DFT results

According to r²SCAN, Ti2Se3 (R-3c) has a volume of the unit cell (hexagonal axes, Z = 6) of 628.5 Å³. According to optB88-vdW, LiS (lithium disulfide) (#69) has a cell volume V of 344.1 Å³ and a number of atoms in the cell of 16. At the LDA level, AlB3P2Bi2 (#35) shows a cell volume of 276.3 Å³ and a number of formula units Z of 2. According to HSE06, CsCd2InTe4 (#152) has a unit cell volume (Z = 3) of 935.5 Å³. According to GGA-PBE, GeZn3O4 (P3m1) has a volume of the unit cell of 107.2 Å³ and a number of formula units Z of 1. At the r²SCAN level, TiN2 (titanium dinitride) (#139) shows a unit cell volume (Z = 4) of 130.4 Å³. At the GGA-PBE level, Cs2CrSe2 (#72) shows a unit cell volume of 742.6 Å³ and a number of formula units Z of 4. According to GGA-PBEsol, Pd3CuAgSb (#6) has a volume of the conventional unit cell (6 atoms) of 92.14 Å³. At the r²SCAN level, Hf2OsAl3 (#194) shows a cell volume V (Z = 2) of 200.0 Å³. At the r²SCAN level, CsAu2Sn2 (C2/m) shows a cell volume of 328.4 Å³, a number of formula units Z of 2 and a volume per atom of 32.84 Å³. According to r2SCAN+rVV10, CrBi3As (#15) has a unit cell volume of 4592 Å³ and a number of atoms in the cell of 160. According to LDA, MnPd3B2C2 (#187) has a unit cell volume (8 atoms) of 79.42 Å³ and a volume per atom of 9.927 Å³. At the r²SCAN level, Ti2FeRh5B2 (#127) shows a cell volume V of 250.8 Å³ and a number of formula units Z of 2. According to GGA-PBEsol, hcp hafnium has a conventional cell volume (2 atoms) of 43.24 Å³. At the r²SCAN level, LaYAl2O6 (#26) shows a cell volume V (Z = 2) of 211.8 Å³. At the r²SCAN level, ZrNiSiH (#156) shows a unit cell volume (4 atoms) of 47.52 Å³. At the AM05 level, BaFCl (#216) shows a unit-cell volume of 322.1 Å³ and a number of formula units Z of 4. According to r2SCAN+D3(BJ), Sc4Zn3AgSn4 (#44) has a volume of the unit cell (24 atoms) of 472.9 Å³ and a volume per atom of 19.70 Å³. According to r²SCAN, Cs2PbSnBi2 (#19) has a volume of the conventional unit cell of 1162 Å³ and a number of formula units Z of 4. At the PET-OMat-S (machine-learned potential) level, RbAlGeBr6 (P312) shows a unit-cell volume of 327.7 Å³, a number of atoms in the cell of 9 and a volume per atom of 36.42 Å³. At the LDA level, MgSnZn2O4 (P3m1) shows a volume of the conventional unit cell of 101.2 Å³ and a number of formula units Z of 1. At the GGA-PBEsol level, Au2CuSn3 (#187) shows a cell volume V (Z = 2) of 253.3 Å³ and a volume per atom of 21.11 Å³. According to PET-OMAD-S (machine-learned potential), KTl3Br4 (#221) has a unit cell volume of 281.1 Å³ and a number of formula units Z of 1. At the PET-OMat-S (machine-learned potential) level, Nb7Ru (#139) shows a unit-cell volume (Z = 2) of 282.5 Å³. According to r²SCAN, Ba5Sc6O14 (Cmc21) has a volume of the conventional unit cell of 1839 Å³ and a number of atoms in the cell of 100. At the r²SCAN level, InPO4 (indium phosphate) (#62) shows a unit-cell volume (24 atoms) of 298.3 Å³ and a volume per atom of 12.43 Å³. At the GGA-PBE level, SrPb (P21/m) shows a conventional cell volume of 149.3 Å³, a number of formula units Z of 2 and a volume per atom of 37.32 Å³. According to r2SCAN+U, Cs2LiFe3F12 (#166) has a unit cell volume (hexagonal axes, Z = 3) of 835.4 Å³. According to GGA-PBEsol, VWTiHf2N5 (#44) has a unit cell volume of 202.8 Å³ and a number of formula units Z of 2. According to MACE-MPA-0 (machine-learned potential), Ga2Se2Te (#109) has a unit cell volume (20 atoms) of 600.5 Å³ and a volume per atom of 30.02 Å³. At the HSE06 level, cubic strontium chloride shows a volume of the unit cell of 344.4 Å³ and a number of formula units Z of 4. According to r²SCAN, CoTi2O5 (cobalt dititanate) (#63) has a cell volume V of 363.2 Å³ and a number of formula units Z of 4.